r2SCANh run on CsSCN [Pnma] finished: unit-cell volume = 427.0 Å³, number of formula units Z = 4
DFT (PBE) run on Cs4NiAu2O2 [I4/mmm] finished: volume of the conventional unit cell = 668.5 Å³, number of formula units Z = 2
DFT (r2SCAN) run on alpha-RuP4 finished: unit-cell volume = 155.0 Å³, number of formula units Z = 2
HISS run on MgScPtZn [F-43m] finished: unit-cell volume = 272.9 Å³, number of atoms in the cell = 16